Simulation summary

Compound & Space group & Method & Remark & Result \\
\hline
tetragonal Ni3Pt4Ru & No. 139 & HSE06 & another spin order may be lower & net moment per formula unit 7.91 μB \\
AlB2-type MnB2 & P6/mmm & optB88-vdW & - & magnetic moment 0.00 μB per formula unit \\
orthorhombic Ge2Sc & No. 63 & PBEsol & - & total magnetic moment 0.00 μB per formula unit \\
tetragonal Br2Cl4K2Te & No. 87 & r²SCAN+rVV10 & - & net magnetic moment 0.00 μB per formula unit \\